Simulation summary

We ran DFT-r2SCAN on La3Ga5SiO14 in P3, trigonal and found that its band center of the strongest IR absorption is 507 cm⁻¹, its integrated intensity of the strongest infrared absorption band is 1323 km/mol, its sum of IR intensities is 16568 km/mol and its highest polar longitudinal optical phonon frequency is 983 cm⁻¹.